Calculated properties

Q: What does r2SCAN give for the neutral point defect Va(Cu) in CuSr2O3 (Immm) (in the copper-rich limit)?
A: The unrelaxed formation energy is 3.43 eV and the change of net moment is 1 μB.

Task: estimate the r2SCAN result for the neutral point defect Va(O) in ordered Sn0.25Ge0.75O2 (Immm) (Wyckoff 8n, x = 0.27, y = 0.2, z = 0, oxygen-rich growth).
Answer: unrelaxed formation energy 4.88 eV and change of net moment 0.0 μB

Q: What does r2SCAN give for the neutral point defect Va(Fe) in D03 GaFe3 (Fm-3m) (8c site (0.25, 0.25, 0.25), under Fe-rich conditions) (remark: Another defect let the crystal relax to a form that is 8 meV per atom lower, so the crystal may be unstable, though in a metal so small a gain may come from the sampling of k-points)?
A: The unrelaxed formation energy is 0.93 eV and the change of net moment is -2.4 μB.

Task: estimate the r2SCAN+rVV10 result for the neutral point defect Va(Sb) in MnBaSb2 (I4/mmm) (4c site (0, 0.5, 0), under Sb-rich conditions) (remark: Another defect let the crystal relax to a form that is 7 meV per atom lower, so the crystal may be unstable, though in a metal so small a gain may come from the sampling of k-points).
Answer: unrelaxed formation energy 1.16 eV and change of net moment 0.0 μB